Simulation summary

compound; space group; system; theory; result
BaZnS2O8; P-3; -; MACE-MPA-0 (machine-learned potential); lowest zone-center optical phonon frequency (negative if imaginary) 71.66 cm-1
ordered Sc0.5Al0.5N; R-3m; -; GAM; lowest zone-center optical phonon frequency (negative if imaginary) 176.8 cm-1
W2GaC; R3m; cell parameters taken from V2GaC; MACE-MPA-0 (machine-learned potential); lowest zone-center optical phonon frequency (negative if imaginary) 138.3 cm-1
ordered AlP0.75As0.25; P3m1; -; GFN1-xTB (tight binding); lowest zone-center optical phonon frequency (negative if imaginary) 56.35 cm-1
SnPt3S8; C2/m; -; rVV10; lowest zone-center optical phonon frequency (negative if imaginary) 32.63 cm-1
In4AlN5; R3m; -1.5% uniaxial strain along [1-100]; PET-OMat-S (machine-learned potential); lowest zone-center optical phonon frequency (negative if imaginary) 54.28 cm-1
Sc4As3S; Cmmm; cell parameters taken from Sc4As3Se; MACE-MPA-0 (machine-learned potential); lowest zone-center optical phonon frequency (negative if imaginary) 94.18 cm-1
Ta4GaGeC2; P-6m2; -; PBEsol; "lowest zone-center optical phonon frequency (negative if imaginary) 69.90 cm-1; ab-plane electron-phonon resistivity at 300 K 13.81 micro-ohm cm; c-axis ρ_e-ph at 300 K 56.73 micro-ohm cm; electron-phonon coupling strength λ 0.380; mean free path of electrons at 300 K 7.688 nm"
AgScSiSe4; I-4; -; r2SCAN; "lowest zone-center optical phonon frequency (negative if imaginary) 42.73 cm-1; orientationally averaged electronic relative permittivity ε_r,∞ 6.612; n_∞ (orientational average) 2.571"
Ag2CdSnSe2Te2; Fmm2; -; PBEsol; "lowest zone-center optical phonon frequency (negative if imaginary) 24.74 cm-1; average κ_L at 300 K 1.134 W/(m K); mean κ_lat of the monoisotopic crystal at T = 300 K 1.137 W/(m K)"
BeHgZn2S4; R3m; -; PBEsol; lowest zone-center optical phonon frequency (negative if imaginary) 28.98 cm-1
Ru3InSiGe; I4/mmm; -; PBEsol; lowest zone-center optical phonon frequency (negative if imaginary) 23.73 cm-1